DFT results

r2SCAN+rVV10 run on GeAs₂Se₄ [R3̄m] finished: field gradient Vzz (Ge) = 0.25 ×10²¹ V/m², field gradient's asymmetry (Ge) = 0.00, quadrupole coupling size (Ge) = 1.18 MHz, highest NQR line (Ge) = 0.196 MHz, field gradient Vzz (As) = -0.90 ×10²¹ V/m², field gradient's asymmetry (As) = 0.00
r²SCAN run on Mg₃ZnTe₄ [P4̄3m] finished: electronic permittivity = 5.57
r2SCAN+SOC run on half-Heusler zirconium nickel tin [F4̄3m], holes in the valence band (remark: The undoped crystal's own electrons and holes change the coefficient by 10 μV/K or more up to 10¹⁸ per cm³ at 600 K and up to 10²⁰ at 900 K, and the second set's often at heavier doping and lower temperature too. Those values, of which some even have their sign reversed, hang on the gap, and on giving electrons and holes the same relaxation time. HSE06 gives these bands a gap of 0.58 eV) finished: Seebeck coefficient at 900 K (doping 1e+18 per cm³) = -89 μV/K, Seebeck coefficient at 900 K (doping 1e+19 per cm³) = 130 μV/K, Seebeck coefficient at 900 K (doping 1e+20 per cm³) = 352 μV/K, Seebeck coefficient at 900 K (doping 1e+21 per cm³) = 179 μV/K
HSE06+D3 run on CdAt₂ [P4₂/nmc] finished: highest zone-centre vibration of the computed cell = 153.1 cm⁻¹
r2SCAN+U run on cobalt(III) oxide [Pbca] finished: mean on site force constant (Co) = 495 N/m, mean on site force constant (O) = 333 N/m
r2SCAN+rVV10 run on C₈H₆BCl₂N [P1̄] finished: electron effective mass = 9.50 electron masses
PBEsol+DMFT at 600 K with no U on the anions run on ZnFe₂Sb₂O₈(OH)₂ [P2₁/c] finished: photon energy at which an insulator's absorption reaches 5 per μm by DMFT = 2.3 eV, absorption coefficient at 633 nm by DMFT = 1.8 per μm, reflectance at 633 nm by DMFT = 15 %, gap of the paramagnet in DMFT's optics = 1.0 eV, solar absorptance of an insulator's 200 nm film by DMFT = 32 %
r²SCAN run on Ta₄NbRu₃ [P4/mmm] (remark: metallic, and in good metals electrons carry most of the heat) finished: bulk over shear modulus = 2.52, longitudinal sound speed = 5.18 km/s, transverse sound speed = 2.64 km/s, mean sound speed = 2.96 km/s, Debye temperature = 349 K, minimum lattice thermal conductivity = 0.91 W/(m K)
PBE0 run on hexagonal La2O3 [P-3m1], Si on La's site next to interstitial H finished: binding energy (positive if they attract) (Si_La(+1) + H_i(+1) → Si_La–H_i(+2)) = 0.78 eV, binding energy (positive if they attract) (Si_La(+1) + H_i(-1) → Si_La–H_i(0)) = 0.36 eV, binding energy (positive if they attract) (Si_La(-1) + H_i(-1) → Si_La–H_i(-2)) = 0.20 eV
r²SCAN run on VIr2Pd [Ama2] finished: electrons per atom (filled shells, V 3d) = 3.8, band centre from the Fermi level (filled shells, V 3d) = -2.49 eV, electrons per atom (filled shells, Ir 5d) = 7.9, band centre from the Fermi level (filled shells, Ir 5d) = -3.68 eV, electrons per atom (filled shells, Pd 4d) = 9.1, band centre from the Fermi level (filled shells, Pd 4d) = -4.06 eV
r2SCAN+rVV10 shifted to the HSE06 gap run on K(NH₃)OH [C2/m] finished: refractive index at 589 nm (nearly perpendicular to the ab plane) = 1.52, refractive index at 589 nm (along b) = 1.52, refractive index at 589 nm (at 9° from a) = 1.53
r²SCAN run on La₃Cu₄Sb₄O₂ [I4/mmm] finished: states at Fermi level with spin-orbit coupling = 0.25 per eV per atom
HSE run on HfNi₂ZnSb₂ [I4̄2d] finished: theoretical band gap with spin-orbit coupling = 0.00 eV
r2SCAN with HSE06 band edges run on MgZn₃O₄ [Cm], v(Zn), site 2a: 0.5 0 0.49 (remark: further charges may be stable) finished: transition level above valence band (-1/-2) = 1.82 eV, transition level below conduction band (-1/-2) = 1.25 eV
HSE06+D3 run on MgSn₂O₃ [Pmmn], two-dimensional structure, 2-layer finished: surface electron affinity = 2.6 eV
r²SCAN run on SrGa₄S₇ [Pmn2₁] finished: electron mass (along a) = 0.24 m_e, electron mass (along c) = 1.1 m_e, electron mass (along b) = 3.1 m_e
r²SCAN run on Ca2Pd4Sn3Bi [P-4m2] finished: quadrupole coupling size (Bi) = 383 MHz, highest NQR line (Bi) = 63.8 MHz
r2SCAN+rVV10 run on K₃HBr₂ [P3̄m1] finished: mean Bader charge (K) = 0.82 e, mean Bader charge (H) = -0.79 e, mean Bader charge (Br) = -0.84 e
r2SCAN with HSE06 band edges run on BaSm2PtO5 [P4/mbm], Mg on Sm's site, in the growth that favours it most (remark: further charges may be stable) finished: formation energy with Fermi level at valence band top (charge 0) = 1.73 eV, formation energy with Fermi level at valence band top (charge -1) = 2.37 eV
r2SCAN+SOC run on Au₂HfTe₃ [C2/m] (remark: The undoped crystal's own electrons and holes change the coefficient by 10 μV/K or more up to 10¹⁹ per cm³ at 600 K and up to 10²⁰ at 900 K, and the second set's often at heavier doping and lower temperature too. Those values, of which some even have their sign reversed, hang on the gap, and on giving electrons and holes the same relaxation time. r2SCAN usually makes a gap too narrow. HSE06 gives these bands a gap of 0.71 eV) finished: undoped conductivity over relaxation time (best conducting, 300 K) = 0.0020 ×10¹⁸ per Ω m s, undoped conductivity over relaxation time (best conducting, 600 K) = 0.33 ×10¹⁸ per Ω m s, undoped conductivity over relaxation time (best conducting, 900 K) = 2.2 ×10¹⁸ per Ω m s, undoped conductivity over relaxation time (second, 300 K) = 0.0010 ×10¹⁸ per Ω m s, undoped conductivity over relaxation time (second, 600 K) = 0.18 ×10¹⁸ per Ω m s, undoped conductivity over relaxation time (second, 900 K) = 1.2 ×10¹⁸ per Ω m s
r²SCAN run on Ba4Au3Ge [Pmm2] finished: field gradient Vzz (Ge) = -11.1 ×10²¹ V/m², field gradient's asymmetry (Ge) = 0.10, quadrupole coupling size (Ge) = 52.8 MHz, highest NQR line (Ge) = 8.80 MHz
r²SCAN run on La₂Mg₃Co₂Al [Cm] finished: mean Bader basin volume (La) = 25.7 Å³, mean Bader basin volume (Mg) = 10.8 Å³, mean Bader basin volume (Co) = 32.0 Å³, mean Bader basin volume (Al) = 22.0 Å³
r2SCAN+rVV10 run on ZrO₂ (110) (polar orthorhombic hafnia type)/Zn (0001) interface (remark: this method failed a lab check: a work of adhesion's change between two substrates) finished: work of separation = 0.940 J/m²
r²SCAN run on CrPaO₅ [C2] finished: largest spin moment within a sphere = 0.89 μB, best other order less best altermagnet = -16 meV per magnetic atom
r²SCAN run on CaTiTaVCo2RuSb4 [R3m] finished: bulk modulus = 110 GPa
r2SCAN+rVV10 run on C₉H₉Cl₂N₃O₃S [P1̄] finished: hole mass (at 26° from [111]) = 9.2 m_e, hole mass (at 13° from a) = 34 m_e
r²SCAN run on Li4ScF7 [F-43m] finished: electrons per atom (filled shells, Sc 3d) = 1.0, band centre from the valence band top (filled shells, Sc 3d) = -1.76 eV, electrons per atom (filled shells, F 2p) = 5.7, band centre from the valence band top (filled shells, F 2p) = -1.03 eV
r²SCAN run on Sr2EuRuO6 [P21/c], at 300 K finished: lattice thermal conductivity within one 100 nm grain (a) = 2.2 W/(m K), lattice thermal conductivity within one 100 nm grain (b) = 2.2 W/(m K), lattice thermal conductivity within one 100 nm grain (c) = 2.4 W/(m K)
r²SCAN run on ScRh₆P₄ [P6̄], (112̄1) slab finished: surface energy = 1.6 J/m²
HSE run on olivine-type lithium zinc iodide finished: theoretical band gap = 4.3 eV
r²SCAN run on MgNi₄Zn₅ [P4/mmm] finished: electrons per atom (filled shells, Ni 3d) = 9.1, band centre from the Fermi level (filled shells, Ni 3d) = -1.78 eV, electrons per atom (filled shells, Zn 3d) = 10, band centre from the Fermi level (filled shells, Zn 3d) = -7.51 eV
r2SCAN+rVV10 run on Rb2YBiSe4 [P2/m] finished: electrons per atom (filled shells, Se 4p) = 4.9, band centre from the valence band top (filled shells, Se 4p) = -1.53 eV